DFT results

compound  space group  case  theory  remark  result  lab value
cesium lithium cadmium fluoride Cs₂Li₂CdF₆  No. 12  -  r2SCAN  -  electron effective mass at 4° from c* 0.52 mₑ; conduction-band effective mass along b 0.62 mₑ; effective electron mass at 4° to the a direction 0.64 mₑ  -
ruthenium iridium oxide RuIrO₃  No. 6  -  r2SCAN  -  mean atomic volume 11.0 Å^3/atom  -
BaHfAs2O8  C2/m  -  r2SCAN+D3(BJ)-ATM  -  mean atomic volume 15.7 Å^3/atom  -
ScMgRh4Al2  P4/mmm  -  r2SCAN  -  shear modulus G 94.6 GPa; Young modulus 241 GPa; Poisson ratio (ν) 0.27; D_calc 7.77 g/cm³; bulk modulus 176 GPa; elastic anisotropy (universal index) 0.02  -
amorphous Si₀.₇₈C₀.₂₂ (density 2.298 g/cm³)  -  -  r2SCAN+rVV10  a learned potential made the glass  Young modulus 128.686 GPa; average bond length 2.192 angstrom; formation energy per atom 0.290 eV per atom; hydrostatic pressure -5.377 GPa  -
C₄H₈CdO₆  No. 14  -  r2SCAN+rVV10  -  Cd 4d orbital occupancy per atom 10; centre of gravity of the occupied Cd 4d states with respect to the top of the valence band -5.76 eV; H 1s orbital occupancy per atom 0.5; centre of gravity of the occupied H 1s states with respect to the top of the valence band -5.45 eV; C 2p orbital occupancy per atom 2.5; centre of gravity of the occupied C 2p states with respect to the top of the valence band -4.87 eV  -
cadmium beryllium telluride Cd₃BeTe₄  No. 215  Teᵢ defect, under the most favorable growth conditions for the defect  r2SCAN+rVV10 with HSE06 band edges  -  formation energy E_f of the defect with charge +3 for a Fermi level at the top of the valence band 2.22 eV; formation energy E_f of the defect with charge +2 for a Fermi level at the top of the valence band 1.43 eV; formation energy E_f of the defect with charge +1 for a Fermi level at the top of the valence band 1.32 eV; formation energy E_f of the defect with charge 0 for a Fermi level at the top of the valence band 1.67 eV; formation energy E_f of the defect with charge -1 for a Fermi level at the top of the valence band 3.56 eV; formation energy E_f of the defect with charge -2 for a Fermi level at the top of the valence band 4.84 eV  -
KPPdS₄  No. 140  -  r2SCAN+rVV10 shifted to the HSE06 gap  -  index of refraction at 589 nm for light polarized perpendicular to the c-axis 2.06; refractive index n in the crystallographic c direction at λ = 589 nm 2.68  -
Nb-Ru-Cu compound NbRu₂Cu  No. 123  Fe_Ru defect, 1 in every 16 substituted  PBEsol  -  electronic DOS in a window of about ±0.4 eV centered on the Fermi energy 0.870 states/eV per atom; spin polarization near the Fermi level -3.49 %; net magnetic moment of the simulation cell (spin only) 3.122 μB; maximum site-projected spin moment 2.119 μB  -
sodium copper zirconium sulfide Na₂Cu₂Zr₃S₈  No. 12  -  r2SCAN shifted to the HSE06 gap  -  calculated absorption onset relative to the band gap 0.09 eV; lowest photon energy with direct absorption coefficient α_dir ≥ 10 μm⁻¹ 2.74 eV; direct optical absorption coefficient α at λ = 589 nm 2.3 per μm; ideal PCE at 0.5 μm absorber thickness (direct transitions only) 25.9 %  -
Ni3Pt  C2/m  -  r2SCAN  -  magnetic moment 0.66 μB/atom  Ni0.75Pt0.25 (alloy): saturation moment per atom 0.44 μB
Ni-Ru compound Ni₂Ru  No. 12  -  r2SCAN  -  electronic density of states at the Fermi level N(EF) 1.10 per eV per atom  -
LaSi3  P63/mmc  -  r2SCAN  -  5d-projected local density of states at the Fermi level per eV per lanthanum atom 0.33; 4f-projected local density of states at the Fermi level per eV per lanthanum atom 0.15; 3p-projected local density of states at the Fermi level per eV per silicon atom 0.21  -
film of Au(111) on Co₂B(101)  -  -  r2SCAN+rVV10  -  ideal work of separation (W_sep) 2.81 J/m²; shortest interatomic distance across the interface 2.27 angstrom; work function of Au minus that of Co₂B 0.918 eV  -
magnesium cadmium zinc sulfide Mg₂CdZnS₄  No. 121  (102) face, Mg₂CdZnS₄ termination above Mg₂CdZnS₄  r2SCAN  -  change in distance of the outermost S atoms from the slab midplane on relaxation 0.11 angstrom; change in distance of the outermost Mg atoms from the slab midplane on relaxation -0.37 angstrom; change in distance of the outermost Cd atoms from the slab midplane on relaxation -0.40 angstrom; change in distance of the outermost Zn atoms from the slab midplane on relaxation -0.46 angstrom  -
sodium lithium cerium bromide NaLi₂CeBr₆  No. 146  -  r2SCAN+U  -  formation enthalpy -1.93 eV per atom  -